At the r²SCAN level, Ta₂Nb₃Au in P4/mmm shows a bulk modulus of 191 GPa.
According to SevenNet-l3i5 (machine-learned potential), LaIrInGa₄ in P4/mmm has a bulk modulus of 82 GPa.
According to r²SCAN, Y5Pt2Sb in I4/mcm has a bulk modulus of 74 GPa.
At the r²SCAN level, TiPt₅Si in P4/mmm shows a bulk modulus of 247 GPa.
At the PET-MAD-S 1.6 (machine-learned potential) level, Ca₂TeF₂ in I4/mmm shows a bulk modulus of 57 GPa.
According to r²SCAN, LaMg2Zn2In2 in R-3m has a bulk modulus of 56 GPa.
At the r²SCAN level, SrCaHf₂O₆ in Imm2 shows a bulk modulus of 169 GPa.
At the r²SCAN level, Mg₂HfRh₄Ga in P4/mmm shows a bulk modulus of 171 GPa.